DFT results

When FeGaAl$_{2}$O$_{6}$ (R3) (temperature: 300, grain: 20) is calculated with r2SCAN+U, the relative weight of four-phonon processes in the scattering of heat-conducting phonons at room temperature (r2SCAN+U Boltzmann transport) is 3.0 % and the r2SCAN+U BTE phonon MFP at 50% thermal conductivity accumulation at room temperature is 77.1 nm.
When ScAl$_{2}$MoO$_{6}$ (R$\bar{3}$m) (temperature: 300, grain: 20) is calculated with r2SCAN+U, the relative weight of four-phonon processes in the scattering of heat-conducting phonons at room temperature (r2SCAN+U Boltzmann transport) is 11.4 % and the r2SCAN+U BTE phonon MFP at 50% thermal conductivity accumulation at room temperature is 42.5 nm.
We ran r2SCAN+U on murdochite-type Ni$_{6}$MnO$_{8}$ (Fm$\bar{3}$m) (temperature: 300) and found that its relative weight of four-phonon processes in the scattering of heat-conducting phonons at room temperature (r2SCAN+U Boltzmann transport) is 4.9 % and its r2SCAN+U BTE phonon MFP at 50% thermal conductivity accumulation at room temperature is 114.0 nm.